DFT results

Formula & Symmetry & Method & Reflectance (450 nm) [%] & Reflectance (550 nm) [%] & Reflectance (633 nm) [%] & Reflectance (650 nm) [%] \\
\hline
Hf-Zr-Ni compound HfZr$_{3}$Ni$_{2}$ & Fmm2, no. 42 & r2SCAN meta-GGA & 55 & 61 & 65 & 65 \\